Calculated properties

Crystal & Symmetry & System & Functional & Sommerfeld coefficient γ [mJ/(mol K²)] \\
\hline
InFe$_4$Ti & F$\bar{4}$3m & +2.4% equibiaxial strain in (111), other strain components zero & PBEsol+DMFT & 76.92 \\
CoZr$_2$Ge & P2$_1$/m & - & PBEsol+DMFT & 11.352 \\